| compound | space group | case | method | remark | result |
|---|---|---|---|---|---|
| KSrCoH₆ | F-43m, no. 216 | Vac_H center | r2SCAN with HSE06 band edges | - | transition level above valence band (+1/0) 2.12 eV; transition level below conduction band (+1/0) 2.25 eV; transition level above valence band (0/-1) 4.31 eV; transition level below conduction band (0/-1) 0.07 eV |
| chalcopyrite CdSiSb₂ | - | In_Cd center | r2SCAN+rVV10 with HSE06 band edges | - | transition level above valence band (+1/0) 0.93 eV; transition level below conduction band (+1/0) 0.00 eV |
| Ba₂NH | R-3m, no. 166 | K_Ba center | r2SCAN with HSE06 band edges | - | transition level above valence band (+3/+2) 0.47 eV; transition level below conduction band (+3/+2) 1.51 eV; transition level above valence band (+2/-1) 1.04 eV; transition level below conduction band (+2/-1) 0.94 eV |
| Hg2(AsO4)F | C2/c | As vacancy | HSE06 | - | transition level above valence band (+2/+1) 1.39 eV; transition level below conduction band (+2/+1) 0.81 eV; transition level above valence band (+1/0) 1.64 eV; transition level below conduction band (+1/0) 0.57 eV; transition level above valence band (0/-1) 1.97 eV; transition level below conduction band (0/-1) 0.24 eV |
| AgMoO2(PO4) | P21/c | Ta on Mo's site, site 4e at 0.38 0.6 0.13 | r2SCAN with HSE06 band edges | - | transition level above valence band (0/-1) 1.29 eV; transition level below conduction band (0/-1) 2.06 eV |
| HgGa4Sb4Te | R3m | Te on Sb's site, site 3a at 0 0 0.05 | HSE06 | - | transition level above valence band (+1/0) 0.57 eV; transition level below conduction band (+1/0) 0.00 eV |
| beta-Ga₂O₃ | - | (Ca_Ga + Ti_Ga) complex | r²SCAN | at or just beyond a band edge in HSE06 | transition level above valence band (0/-1) 3.66 eV |
| SrMg₂N₂ | P-3m1, no. 164 | Hᵢ center | r2SCAN with HSE06 band edges | further charges may be stable | transition level above valence band (+1/-1) 2.25 eV; transition level below conduction band (+1/-1) 0.66 eV |
| ordered GaSb₀.₂₅As₀.₇₅ | P-43m, no. 215 | Asᵢ center | r2SCAN+rVV10 with HSE06 band edges | - | transition level above valence band (0/-1) 0.50 eV; transition level below conduction band (0/-1) 0.33 eV |
| hexagonal BN | - | (C_N + Hᵢ) complex | r²SCAN | C_N–H_i(-2) is lower with its parts further apart | transition level above valence band (0/-2) 4.31 eV |
| sapphire (Al₂O₃) | - | (F_O + Hf_Al) complex | PBE0 | - | transition level above valence band (+2/+1) 6.37 eV; transition level above valence band (+1/0) 6.72 eV; transition level above valence band (0/-1) 7.02 eV; transition level above valence band (-1/-2) 7.59 eV |
| Hf₃GeO₈ | I-42m, no. 121 | Tb_Hf center, Wyckoff position 2a (0, 0, 0) | HSE06 | further charges may be stable; 4f levels left out | transition level above valence band (+1/-1) 0.47 eV; transition level below conduction band (+1/-1) 5.91 eV |